Bi2Co2O5 [I4/mmm] was studied in r²SCAN+U+rVV10, where its volume of the conventional unit cell equals 254.9 Å³ and its number of atoms in the cell equals 18.
MgCdZn2S4 [#121] was studied in PET-MAD-S 1.6+D3(BJ) (machine-learned potential), where its conventional cell volume equals 341.3 Å³, its number of formula units Z equals 2 and its volume per atom equals 21.33 Å³.
Within AM05, wolframite-type MgWO4 [P2/c] is found to have a conventional cell volume of 132.2 Å³, a number of atoms in the cell of 12 and a volume per atom of 11.02 Å³.
Within PET-OMAD-S (machine-learned potential), Rh4Ag5 [#139] is found to have a unit-cell volume (Z = 2) of 272.7 Å³.
Within DFT-r2SCAN, Ti2TaC2N [#194] is found to have a cell volume V of 122.9 Å³, a number of atoms in the cell of 12 and a volume per atom of 10.24 Å³.
Within DFT-PBEsol, beta-zirconium is found to have a volume of the unit cell of 43.61 Å³, a number of atoms in the cell of 2 and a volume per atom of 21.81 Å³.
InAlAs2 [R3m] was studied in DFT-HSE06, where its volume of the conventional unit cell (hexagonal axes, 12 atoms) equals 306.8 Å³.
Within DFT (LDA), Ni2Si [Fm-3m] is found to have a cell volume of 140.7 Å³, a number of atoms in the cell of 12 and a volume per atom of 11.73 Å³.
Within PET-MAD-S 1.6 (machine-learned potential), Pd2GeSi [#99] is found to have a volume of the unit cell of 60.53 Å³ and a number of formula units Z of 1.
Within DFT-r2SCAN, Mg6AgGa5 [#65] is found to have a cell volume V (Z = 2) of 440.6 Å³.
Within HSE06+D3, SnPt2S4Se2 [#156] is found to have a unit-cell volume (Z = 1) of 189.3 Å³.
Ca2SCl2 [R-3m] was studied in vdW-DF2, where its volume of the conventional unit cell (hexagonal axes, Z = 3) equals 404.2 Å³.